Calculated properties

HSE06 predicts that Rb2GeOSeS in No. 12 has a calculated minimum vertical gap between the valence and conduction bands of 3.67 eV and a bandgap calculated with spin–orbit coupling (SOC) of 3.57 eV.
r²SCAN gives the (130) surface of Pd2Sb in Cmc21 (ending in Pd over Sb, Sb, Pd and Pd) an electron work function of 4.69 eV.
r2SCAN+U+rVV10 predicts that Ni3(PO4)2·8H2O in C2/m (at 300 K) has a median group speed of heat-carrying modes in the direction of best heat conduction of 2.9 km/s.
r2SCAN+rVV10 gives SnAc2O2 in No. 139 a Sn spin moment magnitude (with SOC) of 0.38 μ_B.
r²SCAN predicts that La4Pd3PtP2As2O4 in Fmm2 has a ρ of 7.616 g cm⁻³, an avg. NN distance r_NN of 2.403 Å, a length of lattice vector a of 8.403 Å, a lattice constant b of 8.421 Å, a cell length c of 16.59 Å and an average bond length from Pd to its 4 closest atoms of 2.453 Å.
PBEsol+DMFT predicts that InPt2Cr in No. 123 (+1.2% equibiaxial strain in (001)) has a highest long-lived on-site d-electron moment in the paramagnetic (PM) phase of 4.261 μ_B and a maximum instantaneous local moment of a d shell of 4.357 μ_B.
r²SCAN predicts that IrHfBa2O6 in No. 225 has a shear elastic modulus of 91 GPa and an elastic modulus of 234 GPa.
HSE06 predicts that GaMgSm in No. 189 has an intrinsic electrical conductivity divided by the relaxation time at 300 K of 40 ×10¹⁸ per Ω m s, an intrinsic electrical conductivity divided by the relaxation time at 600 K of 41 ×10¹⁸ per Ω m s and an intrinsic electrical conductivity divided by the relaxation time at 900 K of 44 ×10¹⁸ per Ω m s.